Calculated properties

[optB86b-vdW] Sn2ZnO3 (space group Pmmn), sheet, 2 layers: surface electron affinity = 3.10 eV
[HSE06] (0 0 1) PtCuSr3O6 surface (space group #15), outermost layer O, subsurface SrCu, from the bulk band edges: surface electron affinity = 1.51 eV
[r²SCAN] (0 1 0) ZrAuInTe3 surface (space group #11), thickness t = 4.1 Å: surface electron affinity = 4.28 eV
[r²SCAN] (3 3 1) RuMg2H6 surface (space group #225), outermost layer 2 H (out of MgH3), subsurface MgH (out of MgH3) and Ru, from the bulk band edges: surface electron affinity = 2.72 eV
[WC] (11-20) ZnCdBeTe3 surface (space group #156), thickness t = 6.4 Å: surface electron affinity = 3.80 eV